{"formula": "orthorhombic Ag3In", "sg": "Pmm2", "xc": "optB88-vdW", "remark": "doubtful: it relaxed to a cell whose proportions differ from the given one's by over 8%", "cell volume (Z = 1) [Å³]": 75.75}
{"formula": "hexagonal C12LiZn", "sg": "P6/mmm", "xc": "DFT-PBEsol", "unit cell volume [Å³]": 163.9, "number of formula units Z": 1}